Computed values

Crystal & Space group & Functional & Result \\
\hline
LiCaBi2 & Fm-3m & r2SCAN meta-GGA & unit cell volume (Z = 4) 445.6 Å³; volume per atom 27.85 Å³ \\
Ge3Si & P-4m2 & GFN1-xTB (tight binding) & unit cell volume 94.89 Å³; number of formula units Z 1 \\
Ta2WCo9 & R3m & r²SCAN+rVV10 & unit cell volume (hexagonal axes, 36 atoms) 411.8 Å³ \\
W & Pm-3n & revTPSS & unit cell volume (8 atoms) 125.8 Å³; volume per atom 15.72 Å³ \\
Hf2SnGeO8 & Cmm2 & DFT (PBEsol) & unit cell volume 279.2 Å³; number of formula units Z 2 \\
ZrHf3TaCo & Imm2 & SevenNet-0 (machine-learned potential) & unit cell volume (Z = 4) 471.5 Å³ \\
2H-SiC & P63mc & PET-OMat-S (machine-learned potential) & unit cell volume 42.02 Å³; number of formula units Z 2 \\
Zr3Pb & Cmcm & DFT (PBEsol) & unit cell volume (Z = 4) 353.9 Å³; volume per atom 22.12 Å³ \\
CsCl-type CuZr & - & MACE-MPA-0 (machine-learned potential) & unit cell volume 35.01 Å³; number of formula units Z 1; volume per atom 17.50 Å³ \\
Pd5Ni3 & Cmm2 & EAM (force field) & unit cell volume (Z = 2) 217.8 Å³ \\
3R-GaSe & - & r²SCAN+rVV10 & unit cell volume (hexagonal axes) 295.2 Å³; number of atoms in the cell 12 \\
TcP4 & Pbca & r2SCAN meta-GGA & unit cell volume (Z = 8) 629.6 Å³ \\
wurtzite AlP & P63mc & PET-MAD-S 1.6+D3(BJ) (machine-learned potential) & unit cell volume (4 atoms) 81.25 Å³; volume per atom 20.31 Å³ \\
VPd2Zn & P4/mmm & PET-OMat-S (machine-learned potential) & unit cell volume 57.29 Å³; number of formula units Z 1 \\
Y4Ga2SnGe3 & Cm & r2SCAN meta-GGA & unit cell volume 450.9 Å³; number of formula units Z 2 \\
NaUF5 & P21/c & r²SCAN+U & unit cell volume 538.7 Å³; number of atoms in the cell 28 \\
Rh4NiPtAl6 & I4/mmm & r2SCAN meta-GGA & unit cell volume (24 atoms) 317.1 Å³ \\
InGa2As2P & P3m1 & PET-OMat-S (machine-learned potential) & unit cell volume (Z = 2) 296.6 Å³ \\
CaTlO6I & P312 & r²SCAN+D3(BJ)-ATM & unit cell volume (Z = 1) 125.9 Å³ \\
YV2Fe5Co5 & Imm2 & DFT (PBE) & unit cell volume 327.1 Å³; number of formula units Z 2; volume per atom 12.58 Å³ \\
InGaCl6 & C2 & HSE06+D3 & unit cell volume 412.1 Å³; number of atoms in the cell 16 \\
RuPtNiSi6 & P3m1 & vdW-DF-C09 & unit cell volume 134.3 Å³; number of atoms in the cell 9 \\
Y4SnSbS2 & P2/m & DFT (PBEsol) & unit cell volume (8 atoms) 195.3 Å³ \\
Fr2Rb2Se & R-3m & r2SCAN meta-GGA & unit cell volume (hexagonal axes, Z = 3) 1055 Å³ \\